Crystal & Space group & System & Theory & Seebeck coefficient at 900 K (doping 1e+18 per cm³) [μV/K] & Seebeck coefficient at 900 K (doping 1e+19 per cm³) [μV/K] & Seebeck coefficient at 900 K (doping 1e+20 per cm³) [μV/K] & Seebeck coefficient at 900 K (doping 1e+21 per cm³) [μV/K] \\
\hline
BaTa$_2$N$_4$ & Cc & electrons as charge carriers & r²SCAN with spin–orbit coupling & -780 & -581 & -383 & -189 \\